CoNi$_2$Pd (#216) by LDA (remark: another spin order may be lower) -> magnetic moment per formula unit 3.33 μB
Ba$_5$Bi$_2$O$_{11}$ (#38) by r²SCAN -> magnetic moment per formula unit 0.00 μB